Simulation summary

| Formula | Symmetry | Theory | Birefringence | Refractive index | measured |
|---|---|---|---|---|---|
| Ca<sub>3</sub>Ti<sub>2</sub>O<sub>7</sub> | Pnma | r2SCAN, of the electrons alone, at long wavelengths | 0.043 | 2.212 | Ca3Ti2O7 (Cmc21): refractive index 2.16 (at 589 nm, least principal value) |
| LiSi<sub>2</sub>N<sub>3</sub> | Cmc2<sub>1</sub> | r2SCAN, of the electrons alone, at long wavelengths | 0.042 | 2.005 | - |
| ZnAl<sub>2</sub>GeN<sub>4</sub> | I-42m | r2SCAN, of the electrons alone, at long wavelengths | 0.003 | 2.204 | - |
| ScInS3 | Cmc21 | HSE06, of the electrons alone, at long wavelengths | 0.483 | 2.272 | - |
| Hf<sub>3</sub>CO<sub>4</sub> | Cmcm | r2SCAN, of the electrons alone, at long wavelengths | 0.292 | 2.312 | - |